Simulation summary

Q: What does DFT-PBEsol give for rhombohedral BaGa$_2$B$_2$O$_7$ [R32]?
A: The conventional cell volume (hexagonal axes, Z = 3) is 559.9 Å³.

Task: estimate the DFT-r2SCAN result for Co2MnAl [Fm-3m].
Answer: volume of the unit cell 181.4 Å³ and number of formula units Z 4

Q: What does DFT (LDA) give for ZrPtPdMg [F-43m]?
A: The volume of the conventional unit cell (Z = 4) is 263.5 Å³.

Task: estimate the DFT-r2SCAN result for trigonal tin lead germanide SnPbGe$_2$ [P3m1].
Answer: conventional cell volume 363.8 Å³ and number of formula units Z 3